compound  symmetry  system  theory  remark  result
cubic calcium fluoride CaF<sub>2</sub>  Fm-3m  La<sub>Ca</sub> defect  DFT (r2SCAN)  the host may rearrange around La_Ca(-1); the host may rearrange around La_Ca(-2); some electrons of La_Ca(-2) may be the host's own; a lower state of La_Ca(-2) may be missing  trap level E<sub>t</sub> − E<sub>v</sub> (2-/1-) 8.13 eV
Rb2YScTe4  P2/m  Sc vacancy  r2SCAN+rVV10 with HSE06 band edges  further charges may be stable  trap level E<sub>t</sub> − E<sub>v</sub> (2-/1+) 0.58 eV; trap depth E<sub>c</sub> − E<sub>t</sub> (2-/1+) 1.18 eV; trap level E<sub>t</sub> − E<sub>v</sub> (3-/2-) 1.00 eV; trap depth E<sub>c</sub> − E<sub>t</sub> (3-/2-) 0.77 eV
trigonal BaCa<sub>2</sub>MgSi<sub>2</sub>O<sub>8</sub>  P-3  H<sub>i</sub> defect  r2SCAN with HSE06 band edges  -  trap level E<sub>t</sub> − E<sub>v</sub> (1-/1+) 4.54 eV; trap depth E<sub>c</sub> − E<sub>t</sub> (1-/1+) 2.40 eV
monoclinic rubidium silver sulfide RbAg<sub>3</sub>S<sub>2</sub>  C2/m  Cl<sub>S</sub> defect, site 4i at 0.48 0 0.77  hybrid DFT (HSE06)  -  trap level E<sub>t</sub> − E<sub>v</sub> (0/1+) 1.12 eV; donor ionization energy (0/1+) 0.02 eV